Calculated properties

Calculations on tetragonal ordered CdSe₀.₅S₀.₅ (P-4m2) with r2SCAN yield a cell volume V of 108.8 Å³ and a number of atoms in the cell of 4. With PBEsol, we obtain for orthorhombic Cr₈AlSi₃B₈ (Immm) a volume of the unit cell (Z = 2) of 352.8 Å³ and a volume per atom of 8.820 Å³. Calculations on Zr5Ge3 (I4/mcm) with r2SCAN yield a unit cell volume (32 atoms) of 633.0 Å³. With r2SCAN, we obtain for orthorhombic LaB₂ (Fmmm) a unit-cell volume of 232.3 Å³ and a number of formula units Z of 4. Calculations on monoclinic Y₄N₂BrCl₅ (Cm) with r2SCAN yield a cell volume (24 atoms) of 559.1 Å³. Calculations on trigonal Ti₆Cr₆Ge₃SiSb₂ (P31m) with r2SCAN yield a cell volume of 286.2 Å³, a number of formula units Z of 1 and a volume per atom of 15.90 Å³. Calculations on monoclinic CsCu₂VSe₄ (P2₁) with r2SCAN yield a conventional cell volume (Z = 2) of 426.9 Å³. Calculations on cubic In₂Sn (Fm-3m) with r2SCAN yield a volume of the unit cell (12 atoms) of 369.2 Å³ and a volume per atom of 30.77 Å³. With PBEsol, we obtain for tetragonal Ti₂Fe₂RhPdAl₂ (P-4m2) a unit cell volume of 104.4 Å³ and a number of atoms in the cell of 8. Calculations on trigonal ScSnIO₆ (P312) with HISS yield a volume of the unit cell of 127.3 Å³ and a number of atoms in the cell of 9. With PBEsol, we obtain for cubic NbW (Fd-3m) a conventional cell volume of 262.8 Å³ and a number of atoms in the cell of 16. With PBE, we obtain for hexagonal LaPtSb (P6₃mc) a conventional cell volume (Z = 2) of 167.4 Å³ and a volume per atom of 27.90 Å³. Calculations on hexagonal YSi₂ (P6/mmm) with PET-OMAD-S (machine-learned potential) yield a cell volume (Z = 1) of 55.80 Å³ and a volume per atom of 18.60 Å³. With r2SCAN, we obtain for LiScZr4Pt4Sn5 (R3m) a unit-cell volume (hexagonal axes) of 968.0 Å³ and a number of formula units Z of 3. Calculations on monoclinic NO₂F (C2/c) with r²SCAN+rVV10 yield a unit cell volume (Z = 4) of 202.7 Å³. With OFR2, we obtain for tetragonal Nb₇W (I4/mmm) a cell volume V of 277.9 Å³ and a number of atoms in the cell of 16. With PBE, we obtain for NbTi2VO8 (Cmm2) a unit cell volume of 262.0 Å³, a number of formula units Z of 2 and a volume per atom of 10.92 Å³. With r2SCAN, we obtain for hcp Hf a unit cell volume (2 atoms) of 44.46 Å³. With PBEsol, we obtain for triclinic AuBiS (P1) a unit cell volume (Z = 2) of 154.6 Å³. Calculations on DyAs (Fm-3m) with r²SCAN+rVV10 yield a unit cell volume of 193.3 Å³ and a number of atoms in the cell of 8. With rev-vdW-DF2, we obtain for tetragonal PbSnF₄ a unit cell volume of 194.4 Å³ and a number of atoms in the cell of 12. Calculations on monoclinic Zn₄SbPN₆ (Cm) with PBEsol yield a volume of the conventional unit cell of 277.9 Å³ and a number of formula units Z of 2. With LDA, we obtain for rhombohedral TaWCo₃Cu (R3m) a unit cell volume (hexagonal axes, Z = 3) of 213.0 Å³. Calculations on L11 PtCu (R-3m) with r2SCAN yield a unit cell volume (hexagonal axes, 6 atoms) of 81.71 Å³. Calculations on rhombohedral Li₄HoTm₃S₈ (R-3m) with r2SCAN yield a cell volume (hexagonal axes, 48 atoms) of 949.9 Å³. Calculations on O (P41212) with rVV10 (remark: doubtful) yield a volume of the unit cell of 140.9 Å³, a number of atoms in the cell of 8 and a volume per atom of 17.61 Å³. Calculations on orthorhombic SnS (Amm2) with r²SCAN+rVV10 yield a volume of the unit cell (12 atoms) of 307.6 Å³. With PBE, we obtain for L10-ordered MnGa a unit cell volume (2 atoms) of 26.87 Å³. Calculations on ScInO3 (Pna21) with r2SCAN yield a cell volume of 238.1 Å³ and a number of formula units Z of 4. Calculations on Y2PPo (R-3m) with r²SCAN+rVV10 yield a volume of the conventional unit cell (hexagonal axes, 12 atoms) of 319.7 Å³ and a volume per atom of 26.64 Å³. With r2SCAN, we obtain for monoclinic Be₂VN₃ (Cc) a unit cell volume (24 atoms) of 208.6 Å³. With r2SCAN, we obtain for orthorhombic Al₄N₃As (Pmm2) a unit cell volume (Z = 1) of 101.1 Å³.